Calculated properties

Na2Te2O7 (space group Imma) was studied in r²SCAN, where its unit cell volume equals 547.4 Å³ and its number of atoms in the cell equals 44. CaS4Zn3 (space group Amm2, no. 38) was studied in GGA-PBEsol, where its unit cell volume (16 atoms) equals 347.1 Å³. Within GGA-PBEsol, Cd3S7Zn4 (space group R3m, no. 160) is found to have a unit cell volume (hexagonal axes) of 901.4 Å³, a number of atoms in the cell of 42 and a volume per atom of 21.46 Å³. Cu2PtRh (space group I-4m2, no. 119) was studied in GGA-PBE, where its unit cell volume equals 108.9 Å³ and its number of formula units Z equals 2. Within r²SCAN, Fe2Pd8Ta (space group C2/m, no. 12) is found to have a unit cell volume (22 atoms) of 323.6 Å³ and a volume per atom of 14.71 Å³. Within rVV10, Li2O4W (space group R-3, no. 148) is found to have a unit cell volume (hexagonal axes, 126 atoms) of 1726 Å³. HfO2 (space group Pmn21, no. 31) was studied in PET-OMAD-S+D3(BJ) (machine-learned potential), where its unit cell volume equals 64.72 Å³ and its number of atoms in the cell equals 6. Within LAK, PdPt5 (space group P4/mmm, no. 123) is found to have a unit cell volume (6 atoms) of 96.33 Å³ and a volume per atom of 16.06 Å³. Bi5Cd2Li5 (space group P4mm, no. 99) was studied in r²SCAN+rVV10, where its unit cell volume (Z = 1) equals 280.3 Å³. Within GGA-PBEsol, Ga3Al2P3As2 (space group Imm2) is found to have a unit cell volume (20 atoms) of 424.2 Å³ and a volume per atom of 21.21 Å³. Br4Cu2KLi (space group I222, no. 23) was studied in GGA-PBEsol, where its unit cell volume (16 atoms) equals 428.7 Å³ and its volume per atom equals 26.79 Å³. Within GGA-PBEsol, Ge4HfSi4Zr3 (space group C222, no. 21) is found to have a unit cell volume of 403.0 Å³ and a number of atoms in the cell of 24. FePt2Zn (space group P4/mmm) was studied in PET-OMat-S (machine-learned potential), where its unit cell volume equals 57.28 Å³ and its number of formula units Z equals 1. Within WC, Cu2MgRh (space group P4/mmm, no. 123) is found to have a unit cell volume of 52.42 Å³ and a number of atoms in the cell of 4. BiTh (space group R-3m, no. 166) was studied in GGA-PBEsol, where its unit cell volume (hexagonal axes) equals 179.4 Å³ and its number of atoms in the cell equals 6. Mg3Y3RhCuZn (space group P-6) was studied in r²SCAN, where its unit cell volume (Z = 1) equals 194.2 Å³. Within r²SCAN+rVV10, C3N5Sc (space group P1, no. 1) is found to have a unit cell volume of 1061 Å³, a number of atoms in the cell of 72 and a volume per atom of 14.74 Å³. Within BEEF-vdW, S5TeTi3 (space group P31m, no. 157) is found to have a unit cell volume of 202.0 Å³, a number of atoms in the cell of 9 and a volume per atom of 22.44 Å³. Within HSE, Pd3PtIn4 (space group Pm) is found to have a unit cell volume of 145.4 Å³ and a number of atoms in the cell of 8. Within HSE, Co3Mo2Pt (space group P-6m2, no. 187) (remark: doubtful) is found to have a unit cell volume (Z = 1) of 82.52 Å³. Within MACE-MPA-0 (machine-learned potential), BaO6SrZr2 (space group P4/mmm, no. 123) is found to have a unit cell volume of 151.0 Å³ and a number of formula units Z of 1. Within r²SCAN, Al2O5Pb2 (space group Ima2, no. 46) is found to have a unit cell volume (Z = 4) of 457.2 Å³ and a volume per atom of 12.70 Å³. Within MS2, Ca2CdH6 (space group I4/mmm, no. 139) is found to have a unit cell volume of 205.4 Å³ and a number of formula units Z of 2. Within r²SCAN, MnNiCu2 (space group I-4m2) is found to have a unit cell volume (8 atoms) of 94.33 Å³ and a volume per atom of 11.79 Å³.